PET-OMat-S (machine-learned potential) predicts that BaBiCuSeTe2 in Cmc21, No. 36 has a cell volume V (Z = 4) of 750.0 Å³ and a volume per atom of 31.25 Å³. optB88-vdW gives cherepanovite (AsRh) a cell volume V (8 atoms) of 131.4 Å³. DFT-LDA gives Ga3S2SeTe3Tl3 in P1, No. 1 a cell volume V of 319.5 Å³ and a number of formula units Z of 1. r2SCAN meta-GGA gives BaSrPtBr in P21/m a cell volume V of 260.9 Å³ and a number of formula units Z of 2. r2SCAN meta-GGA predicts that C54 Ge2Ti has a cell volume V of 380.0 Å³, a number of atoms in the cell of 24 and a volume per atom of 15.83 Å³. HISS gives ZrTi2CuIn2 in I4/mmm a cell volume V (Z = 4) of 442.1 Å³ and a volume per atom of 18.42 Å³. r2SCAN meta-GGA gives lithium silver fluoride (LiAg4F7) in P1, No. 1 a cell volume V of 159.2 Å³ and a number of atoms in the cell of 12. r2SCAN meta-GGA gives lithium nickel titanium oxide (Li3Ni7TiO11) in P1, No. 1 a cell volume V of 192.5 Å³ and a number of atoms in the cell of 22. r2SCAN meta-GGA predicts that ScFe2Co3 intermetallic in P4/mmm, No. 123 has a cell volume V of 76.32 Å³, a number of formula units Z of 1 and a volume per atom of 12.72 Å³. r2SCAN meta-GGA predicts that Nb4W3Mo2 intermetallic in P-3m1, No. 164 has a cell volume V (9 atoms) of 150.0 Å³. r²SCAN+U predicts that Fe(SeO3)2 in P21/c has a cell volume V (Z = 2) of 266.4 Å³ and a volume per atom of 14.80 Å³. DFT (PBEsol) predicts that cobalt ruthenium silicide (Co3RuSi8) in Pmmm, No. 47 has a cell volume V (12 atoms) of 156.8 Å³.